Calculated properties

PBEsol run on TaNbSb2 [Pc] finished: cell volume (8 atoms) = 165.4 Å³
r2SCAN run on ZrTiO4 [Pmma] finished: unit cell volume = 154.4 Å³, number of atoms in the cell = 12
PBE run on CoCuSn2 [Pmn21, orthorhombic] finished: unit cell volume = 137.3 Å³, number of formula units Z = 2, volume per atom = 17.16 Å³
MACE-MPA-0 (machine-learned potential) run on NbW3Si8 [Pmmm, orthorhombic] finished: volume of the unit cell = 165.0 Å³, number of formula units Z = 1
SevenNet-l3i5 (machine-learned potential) run on Sr2Ca2Mg2P2BiSb [Cm, monoclinic] finished: cell volume (20 atoms) = 581.4 Å³
r²SCAN+D3(BJ) run on In4BiSb3S4 [P1, triclinic] finished: volume of the unit cell (Z = 1) = 356.6 Å³, volume per atom = 29.72 Å³
PET-OMat-S (machine-learned potential) run on NbWCr2N2 [P4mm, tetragonal] finished: unit cell volume (Z = 1) = 66.25 Å³
HSE06 run on Be4HfZr [C2/m, monoclinic] finished: conventional cell volume = 159.7 Å³, number of formula units Z = 2, volume per atom = 13.31 Å³